AgHgCl4 (P21/c); r²SCAN+rVV10; nearest neighbours (Hg–Cl): 2.36 Å; nearest neighbours (Ag–Cl): 2.49 Å
Rh₃Nb in contact with amorphous HfO₂; r²SCAN with HSE06 band edges (remark: a learned potential made the glass; doubtful); hole barrier: 3.475 eV
KIrS₂ (No. 160); HSE; lowest optical phonon at the zone centre (negative if imaginary): 102.8 cm⁻¹
ScTiRu₆B (No. 131); r²SCAN; reflectance at 589 nm: 59.89 %; extinction coefficient at 589 nm: 3.856; refractive index at 193 nm: 1.156; extinction coefficient at 193 nm: 2.350
nickel tungstate(011) surface (No. 13), O-terminated, with Ni beneath; r²SCAN+U; outer atoms move out from slab middle (O): -0.09 Å
Hf₂AgAu (No. 99); r²SCAN; bulk modulus: 140 GPa
theta-alumina, Ga_Al-Ga_Al; HSE; net spin moment (charge 0): 0 μB
Sc₂Al₂AsS₃ (No. 44); HSE; volume: 18.4 Å³ per atom
Mo (110)/ZrO2-terminated cubic perovskite-type BaZrO₃ (001); r²SCAN+rVV10; spacing: 1.79 Å
Pt₂ZnIn₂ (No. 164); r²SCAN; interband ε2 (0.5 eV): 20; interband ε2 (0.75 eV): 22; interband ε2 (1 eV): 16; interband ε2 (1.25 eV): 13; interband ε2 (1.5 eV): 8.9; interband ε2 (2 eV): 9.1
Ag₂HgSiSe₃S (No. 8); r²SCAN+rVV10; distance to the next valence band: 0.22 eV
Ga₆P₂As₃Sb (No. 25), neutral Sb_P, supercell of 24 atoms; HSE; theoretical widest gap near the Fermi level: 1.157 eV; theoretical gap between filled and empty levels: 1.157 eV